Computed values

- Er<sub>2</sub>O<sub>2</sub>Te (I4/mmm, #139): r2SCAN (remark: 4f moments left out) total spin moment 0.00 μB/formula unit
- SrRh2Cu3 (P6/mmm): r2SCAN total spin moment 1.03 μB/formula unit
- orthorhombic perovskite NdGaO<sub>3</sub>: r2SCAN (remark: 4f moments left out) total spin moment 0.00 μB/formula unit
- potassium indium neptunium chloride (K<sub>2</sub>InNpCl<sub>6</sub>) (C2/m, #12): r2SCAN+U total spin moment 4.0 μB/formula unit
- calcium cadmium oxide (CaCdO<sub>2</sub>) (R-3m, #166): r2SCAN total spin moment 0.00 μB/formula unit
- Pd<sub>6</sub>CoAl<sub>2</sub> intermetallic (Fmmm, #69): HSE12 (remark: not the ground state) total spin moment 2.83 μB/formula unit
- gallium aluminum phosphide (Ga<sub>2</sub>AlP<sub>3</sub>) (Cmc2<sub>1</sub>, #36): r2SCAN total spin moment 0.00 μB/formula unit
- RbTlSe2 (I-42d): r2SCAN+rVV10 total spin moment 0.00 μB/formula unit